Calculated properties

PbCl2F2 in I4/mmm, no. 139 was studied in HSE06 hybrid DFT, where its theoretical band-gap energy equals 2.8 eV.
CdHgSSe in R3m, no. 160 was studied in r2SCAN meta-GGA, where its theoretical band-gap energy equals 0.2 eV.
InAlN2 in R3m (+3% biaxial strain in the (0001) plane) was studied in DFT (PBEsol), where its theoretical band-gap energy equals 0.8 eV. In experiments on Al0.5In0.5N (alloy, wurtzite, P63mc), the optical gap is 2.56 eV (film, sputtered on sapphire, degenerate n-type 10^20-10^21 cm-3, Burstein-Moss shifted).
D022 NbPd3 in I4/mmm, no. 139 was studied in PBE+rVV10L, where its theoretical band-gap energy equals 0.0 eV.
rocksalt LiCl (+1.2% biaxial strain in the (001) plane) was studied in GW (G0W0@LDA), where its theoretical band-gap energy equals 9.1 eV. Experiment gives unstrained LiCl (NaCl structure, Fm-3m) a band gap of 9.5 eV (approximate value).
MoTe4Br in P-1, no. 2 was studied in HSE06 hybrid DFT, where its theoretical band-gap energy equals 1.2 eV.
Within HSE06@PBE, ordered InP0.5As0.5 in P-4m2, no. 115 is found to have a theoretical band-gap energy of 0.8 eV.
PtP3 in Im-3, no. 204 was studied in r2SCAN meta-GGA, where its theoretical band-gap energy equals 0.0 eV.
Within r2SCAN meta-GGA, FeSeS in P213, no. 198 is found to have a theoretical band-gap energy of 0.6 eV.
Within HSE06 hybrid DFT, KPF6 in R-3, no. 148 is found to have a theoretical band-gap energy of 10.1 eV.
NaFeAs in P4/nmm was studied in DFT-LDA, where its theoretical band-gap energy equals 0.0 eV.
Within HSE06 hybrid DFT, InGe2SbO8 in C2/c, no. 15 is found to have a theoretical band-gap energy of 3.5 eV.
wurtzite InN (+3% biaxial strain in the (0001) plane, other dimensions held) was studied in r2SCANh, where its theoretical band-gap energy equals 0.4 eV. Measurements on unstrained InN (wurtzite, P63mc) find a band gap of 0.69 eV (0 K).
Within HSE06 hybrid DFT, CsMnSbSe3 in Cmc21, no. 36 is found to have a theoretical band-gap energy of 1.2 eV.
Within HSE06 hybrid DFT, SrTlAs in Pnma, no. 62 is found to have a theoretical band-gap energy of 0.6 eV.
NaTi3P4 in R-3m, no. 166 was studied in r2SCAN meta-GGA, where its theoretical band-gap energy equals 0.0 eV.